| compound | symmetry | case | functional | remark | result | measured |
|---|---|---|---|---|---|---|
| Cs₃Au₃Bi₂ | P2₁/m | - | DFT-r2SCAN | - | calculated bandgap energy 1.35 eV | - |
| PrTaO4 | P21/c | - | DFT-r2SCAN | - | C44 117 GPa; C55 55.2 GPa; C66 8.6 GPa; C15 3.1 GPa; C25 13.0 GPa; C35 -16.1 GPa | - |
| Ba₂CaAl₂As₄ | C2/m | barium monovacancy (V_Ba) | DFT-HSE06 | - | (0/−) acceptor level above the valence band 0.04 eV; (0/−) acceptor level below the conduction band 0.80 eV; (−/2−) double acceptor level above the valence band 0.14 eV; (−/2−) double acceptor level below the conduction band 0.70 eV | - |
| CeIrSi₃ | I4mm | - | DFT-r2SCAN | - | absorptive part ε2 of the interband dielectric function averaged from 800 to 2500 nm 33 | - |
| a-La₂Si₂O₇ | - | interstitial platinum (Ptᵢ) | DFT-HSE06 | this method failed its lab check; a learned potential made the glass | std. dev. of the +3/+2 charge transition level (above VBM, over sites) 0.26 eV; std. dev. of the +2/+1 charge transition level (above VBM, over sites) 0.22 eV; std. dev. of the +1/0 charge transition level (above VBM, over sites) 0.28 eV; std. dev. of the 0/-1 charge transition level (above VBM, over sites) 0.31 eV | - |
| Mg₃Te₂Se | Cc | tellurium monovacancy (V_Te), at (0.39, 0.25, 0.64) on Wyckoff site 4a, growth optimized to form this defect | r2SCAN+rVV10 with HSE06 band edges | further charges may be stable | energy of formation for net charge +2 with the electron chemical potential at the VBM -1.34 eV; energy of formation for net charge +1 with the electron chemical potential at the VBM 0.36 eV; energy of formation for net charge 0 with the electron chemical potential at the VBM 1.92 eV; energy of formation for net charge -1 with the electron chemical potential at the VBM 4.86 eV; energy of formation for net charge -2 with the electron chemical potential at the VBM 8.40 eV | - |
| BiSc₈S₄ | I4/m | - | DFT-r2SCAN | - | 3p-projected electron count per S site in the occupied bands 4.7; band center ε_3p − EF of occupied S states -5.50 eV | - |
| chalcopyrite ZnSnP2 | I-42d | P 2p core level, reference: CoP, in space group 62 | DFT-r2SCAN | - | binding energy with respect to the top of the valence band 128.03 eV; core-level binding energy shift -1.47 eV; initial-state core-level shift -1.82 eV; final-state contribution to the core-level shift 0.35 eV | - |
| Na₂La₂Ag(BO₃)₃ | Amm2 | - | DFT-HSE06 | - | calculated bandgap energy 4.57 eV | - |
| Mg₂ScNbN₄ | P2/m | p-type transport | r2SCAN+SOC | The undoped crystal's own electrons and holes change the coefficient by 10 μV/K or more up to 10¹⁸ per cm³ at 600 K and up to 10¹⁹ at 900 K, and the second set's often at heavier doping and lower temperature too. Those values, of which some even have their sign reversed, hang on the gap, and on giving electrons and holes the same relaxation time. r2SCAN usually makes a gap too narrow. HSE06 gives these bands a gap of 1.08 eV | peak thermoelectric power factor per relaxation time at 300 K 17 ×10¹⁰ W/(m K² s); peak thermoelectric power factor per relaxation time at 600 K 47 ×10¹⁰ W/(m K² s); peak thermoelectric power factor per relaxation time at 900 K 76 ×10¹⁰ W/(m K² s) | - |
| Mg₂CoPd₉ | P4/mmm | - | DFT-r2SCAN | - | net magnetic moment μ 0.00 μB/atom | - |
| Al4GeO8 | C2/m | F on O's site, site 4i at 0.17 0 0.22, in the growth that favours it most | r2SCAN with HSE06 band edges | - | formation energy for EF in the middle of the band gap 0.68 eV | - |
| TiMo7 | P4/mmm | (001) surface | the study of adsorption in HSE06+D4 (starting from r2SCAN's structures) | on one of two sides that nearly tie | ΔE_H* (HSE06+D4) -1.117 eV | - |
| Sc₅GaGe₂ | I4/mcm | - | DFT-r2SCAN | - | number of interstitial electrons per formula unit 0.23 | - |
| BaRuAgP | P4/nmm | - | DFT-r2SCAN | - | minimum ruthenium–phosphorus bond distance d_min 2.32 angstrom; dNN(Ag–Ag) 2.85 angstrom; minimum barium–phosphorus bond distance d_min 3.34 angstrom | - |
| Ni₂Pd₉Pt | P4/mmm | - | DFT-r2SCAN | - | convex hull distance ΔE_hull 34 meV per atom; cohesive energy Ec 4.32 eV per atom; ρ_calc 12.18 g/cm^3 | - |
| Al₅C₃N(0001)/KNdTe₂(0001) heterojunction | - | - | r2SCAN+rVV10 with HSE06 band edges | 4f levels left out | ΔEv (Al₅C₃N relative to KNdTe₂) -2.37 eV; ΔEc (Al₅C₃N relative to KNdTe₂) -1.65 eV | - |
| Lu | P6₃/mmc | - | DFT-r2SCAN | - | absorptive part of the interband relative permittivity at 0.5 eV 23; absorptive part of the interband relative permittivity at 0.75 eV 21; absorptive part of the interband relative permittivity at 1 eV 17; absorptive part of the interband relative permittivity at 1.25 eV 20; absorptive part of the interband relative permittivity at 1.5 eV 19; absorptive part of the interband relative permittivity at 2 eV 17 | - |
| Rb₂Au₃Sn₂ | P2₁/c | - | DFT-r2SCAN | - | calculated band gap in the presence of spin-orbit coupling 0.00 eV | - |
| KAuBr₄ | P2₁/c | - | r2SCAN+rVV10 | - | C11 20.3 GPa; C12 13.1 GPa; C13 9.0 GPa; C22 25.6 GPa; C23 9.8 GPa; C33 33.0 GPa | - |
| NaHg₂O₂I | P6₂22 | - | DFT-r2SCAN | signs depend on the cell's orientation | r41 -0.02 pm/V | - |
| NaCrGeSe₃ | P2₁/m | - | r2SCAN+rVV10 | - | in-plane hole effective mass m*h,∥ 0.74 m₀; valence-band density-of-states effective mass 0.85 m₀; VB effective density of states at 300 K 2e+19 cm^-3; VB1–VB2 splitting in the spin channel of the VBM 0.45 eV; magnitude of the VBM offset between spin channels 0.11 eV | - |
| hexagonal La2O2S | P-3m1 | As substituting for S, under +3% of biaxial strain in the (0001) plane, 16.7% As | MS2 | - | total magnetic moment per cell 1 μ_B; highest spin moment of any atom 0.329 μ_B | - |
| AlVO₄ | P1̄ | - | DFT-r2SCAN | - | C11 228 GPa; C12 87.4 GPa; C13 70.4 GPa; C22 224 GPa; C23 83.3 GPa; C33 182 GPa | - |
| (1 0 0)-oriented YNiSi surface | Pnma | top layer Y, then NiSi | DFT-r2SCAN | - | Δz of surface Y (positive away from the slab center) -0.21 angstrom | - |
| Sr₃AlSb₃ | Pnma | - | DFT-r2SCAN | - | r2SCAN-calculated gap in the absence of spin-orbit effects 0.56 eV | Sr3AlSb3 (Cmce): band gap = 0.7 eV |
| C₇H₁₂N₆ | P1̄ | - | r2SCAN+rVV10 | - | C11 46.1 GPa; C12 14.6 GPa; C13 17.9 GPa; C22 21.9 GPa; C23 15.4 GPa; C33 51.6 GPa | - |
| HfNiAl | P6̄2m | - | DFT-r2SCAN | - | magnitude of the Al quadrupole coupling constant 3.15 MHz; frequency of the uppermost Al NQR line 0.931 MHz | - |
| Rb3AlO3 | C2/m | - | DFT-r2SCAN | - | G-modulus 14 GPa; Young's modulus 37 GPa | - |
| cubic BN | - | pair made of magnesium at the boron position and interstitial hydrogen (Mg_B–Hᵢ) | PBE0 | - | (+/0) donor level above the valence band 0.35 eV; (0/2−) transition level above the valence band 5.17 eV | - |
| KMgAs | P4/nmm | - | DFT-r2SCAN | - | ρ_calc 2.86 g/cm^3; energy above the convex hull of competing phases -123 meV per atom; cohesive energy Ec 2.66 eV per atom | - |
| tetragonal BaTiO₃ | - | interstitial hydrogen (Hᵢ) | DD-RSH-CAM | By its imaginary polar vibration the perfect crystal would distort at 0 K, and these numbers are for the undistorted form | ZPL position for hole capture by a center of charge 0 3.44 eV; dFC (hole capture, initial charge state 0) 0.97 eV; luminescence band width at 300 K for capture of a hole by the defect with charge 0 0.71 eV | - |